Simulation summary

| crystal | space group | method | unit cell volume [Å³] | number of atoms in the cell |
|---|---|---|---|---|
| Cs$_2$MgSi | Cmcm | DFT-PBEsol | 643.0 | 16 |